First-principles data

crystal; space group; method; remark; result
orthorhombic Ba₄As₂O; Cmce; r2SCAN+rVV10; -; "gap slope with pressure -46.0 meV/GPa; calculated gap slope with log volume 1.96 eV; calculated least direct gap slope with log volume 1.96 eV; hydrostatic bulk modulus 42.7 GPa"
triclinic ZnNiF₄; P1̄; r2SCAN+U; -; "gap slope with pressure 9.3 meV/GPa; calculated gap slope with log volume -0.76 eV; calculated least direct gap slope with log volume -0.79 eV; log moment slope with log volume 0.01; hydrostatic bulk modulus 81.3 GPa"
AgCuF4; I4/mcm; r²SCAN; -; "gap slope with pressure -28.9 meV/GPa; calculated gap slope with log volume 1.85 eV; calculated least direct gap slope with log volume 1.94 eV; hydrostatic bulk modulus 64.2 GPa"
monoclinic KTbGeS₄; P2₁; r2SCAN+rVV10; 4f levels left out; "gap slope with pressure -59.5 meV/GPa; calculated gap slope with log volume 1.67 eV; calculated least direct gap slope with log volume 0.28 eV; hydrostatic bulk modulus 28.1 GPa"
monoclinic C₈H₁₂CaN₂O₈; P2₁/c; r2SCAN+rVV10; -; "gap slope with pressure -24.7 meV/GPa; calculated gap slope with log volume 0.79 eV; calculated least direct gap slope with log volume -0.45 eV; hydrostatic bulk modulus 31.8 GPa"
VCoGe; F-43m; r²SCAN; -; "gap slope with pressure 2.0 meV/GPa; calculated gap slope with log volume -0.39 eV; calculated least direct gap slope with log volume -0.61 eV; hydrostatic bulk modulus 194 GPa"
CsRu(NH3)6(ClO4)2Cl2; R-3; r2SCAN+rVV10; -; "gap slope with pressure -13.1 meV/GPa; calculated gap slope with log volume 0.28 eV; calculated least direct gap slope with log volume 0.28 eV; hydrostatic bulk modulus 21.3 GPa"
triclinic Mn₂(PO₄)(P₂O₇); P1̄; r2SCAN+U; -; "gap slope with pressure 7.0 meV/GPa; calculated gap slope with log volume -0.54 eV; calculated least direct gap slope with log volume -0.94 eV; log moment slope with log volume 0.25; hydrostatic bulk modulus 77.2 GPa"
orthorhombic Rb₂Co₃S₄; Ibam; r²SCAN; -; "gap slope with pressure -59.4 meV/GPa; calculated gap slope with log volume 1.99 eV; calculated least direct gap slope with log volume 1.81 eV; log moment slope with log volume 0.32; hydrostatic bulk modulus 33.6 GPa"
orthorhombic BiInS₃; Pnma; r2SCAN+rVV10; -; "gap slope with pressure -49.2 meV/GPa; calculated gap slope with log volume 2.12 eV; calculated least direct gap slope with log volume 1.85 eV; hydrostatic bulk modulus 43.1 GPa"
rhombohedral Cs₂Cu₃ZrF₁₂; R3̄m; r²SCAN; -; "gap slope with pressure -5.9 meV/GPa; calculated gap slope with log volume 0.23 eV; calculated least direct gap slope with log volume 0.25 eV; log moment slope with log volume -0.03; hydrostatic bulk modulus 38.2 GPa"
orthorhombic LiTiO(PO₄); -; r²SCAN; -; "gap slope with pressure 21.1 meV/GPa; calculated gap slope with log volume -2.26 eV; calculated least direct gap slope with log volume -2.24 eV; hydrostatic bulk modulus 107 GPa"